DFT results

PdMg₄Sr (001) in Pmma, Sr termination above 2 Mg by r2SCAN => tensile surface stress averaged over directions 0.4 N/m
Th2Zn17-type Al₂Fe₁₅Sm₂ by r2SCAN => plasma frequency 3.00 eV, rms Fermi velocity 2.68 ×10⁵ m/s, resistivity times mean free path 19.5 ×10⁻¹⁶ Ω m², lowest plasma frequency 2.82 eV, highest plasma frequency 3.32 eV, resistivity times mean free path along best axis 17.7 ×10⁻¹⁶ Ω m²
SbBO₃ in Cc by r2SCAN+rVV10 => highest phonon frequency 1410 cm-1, highest longitudinal phonon frequency at gamma 1409 cm-1, mean phonon frequency 488 cm-1, Debye temperature of the mean phonon frequency 937 K, widest phonon gap 232 cm-1, zero point energy 90.8 meV/atom
TlNa₂KBrCl₃ in Pm, (001) in-plane biaxial strain of -1.5% by PBEsol => volume 27.0 Å³ per atom
SrTiO₃ glass, interstitial fluorine, averaged over sites by HSE06 (remark: this method failed its lab check; a learned potential made the glass) => transition level above valence band (0/-1) 1.09 eV, transition level below conduction band (0/-1) 3.72 eV
WFeB2 in Amm2 by r2SCAN => site moments (W) 0.09 μB, site moments (Fe) 2.18 μB
interface of InₓAl₁₋ₓAs (x = 0.375) with InAs₁₋ₓPₓ (x = 0.375), pseudomorphic on InP(001) by HSE06 + spin-orbit coupling => electron barrier from the first layer into the second -0.693 eV, hole barrier from the first layer into the second -0.221 eV, theoretical first layer's gap 1.611 eV, theoretical second layer's gap 0.697 eV
BAlPSb in R3m by PBEsol => lowest optical phonon at the zone centre (negative if imaginary) 95.21 cm⁻¹, mean lattice thermal conductivity at 300 K 72.64 W/(m K), lattice thermal conductivity across the c axis at 300 K 81.14 W/(m K), lattice thermal conductivity along the c axis at 300 K 55.62 W/(m K), mean lattice thermal conductivity at 300 K with a single isotope of each element 75.48 W/(m K)
MoO₃ (100) [Pnma]/Lu₂WO₆ (100) [P2/c] stack by r2SCAN+rVV10 with HSE06 band edges => valence offset (film less substrate) -1.72 eV, conduction offset (film less substrate) -3.26 eV
germanium, substitutional indium atom paired with a substitutional sulfur atom by HSE06 => binding energy (positive if they attract) (In_Ge(-1) + S_Ge(+2) → In_Ge–S_Ge(+1)) 1.30 eV, binding energy (positive if they attract) (In_Ge(-1) + S_Ge(+1) → In_Ge–S_Ge(0)) 1.04 eV
scheelite-type calcium molybdate, O 1s, reference: IrO2, in space group 136 by r2SCAN => binding energy from the valence band top 528.04 eV, binding energy shift -1.96 eV, initial state part of the shift -3.39 eV, screening part of the shift 1.42 eV
Ti3SnO in Cmcm by r2SCAN => reflectance (450 nm) 50 %, reflectance (550 nm) 51 %, reflectance (633 nm) 54 %, reflectance (650 nm) 54 %